Simulation summary

La₄N₂Se₃ [C2/c], at T = 600 K / r2SCAN+rVV10 / Λ_median of heat-carrying phonons: 13 nm / median v_g (heat carriers): 2.2 km/s / median relaxation time of heat-carrying phonons: 5.1 ps
fluorite-type nickel disilicide, at T = 300 K / r²SCAN / Λ_median of heat-carrying phonons: 30 nm / median v_g (heat carriers): 3.9 km/s / median relaxation time of heat-carrying phonons: 7.1 ps
SnAlSbO₆ [P-31c], at T = 300 K / r²SCAN / Λ_median of heat-carrying phonons: 98 nm / median v_g (heat carriers): 3.9 km/s / median relaxation time of heat-carrying phonons: 21 ps
PtP₂O₆ [Pmna], at T = 300 K / r²SCAN / Λ_median of heat-carrying phonons: 78 nm / median v_g (heat carriers): 2.6 km/s / median relaxation time of heat-carrying phonons: 31 ps
Co₂NiSiO₄ [Cm], at T = 300 K / r2SCAN+U / Λ_median of heat-carrying phonons: 32 nm / median v_g (heat carriers): 2.9 km/s / median relaxation time of heat-carrying phonons: 9.7 ps
Li₂SeO₄ (lithium selenate) [R-3], at T = 300 K / r²SCAN / Λ_median of heat-carrying phonons: 48 nm / median v_g (heat carriers): 2.5 km/s / median relaxation time of heat-carrying phonons: 16 ps
CoY₂GeO₆ [P2₁/c], at T = 300 K / r2SCAN+U / Λ_median of heat-carrying phonons: 42 nm / median v_g (heat carriers): 3.5 km/s / median relaxation time of heat-carrying phonons: 10 ps
MoCl₃ (molybdenum(III) chloride) [P-31c], at T = 300 K / r2SCAN+U+rVV10 / Λ_median of heat-carrying phonons: 22 nm / median v_g (heat carriers): 1.9 km/s / median relaxation time of heat-carrying phonons: 9.3 ps